{"formula": "Yb2U3O2N3", "sg": "I4/mmm", "xc": "r2SCAN", "magnetic moment [μB per formula unit]": 0.00}
{"formula": "InPd4Sn", "sg": "Pmc2_1, No. 26", "xc": "r2SCAN", "total spin moment per formula unit [μB]": 0.00}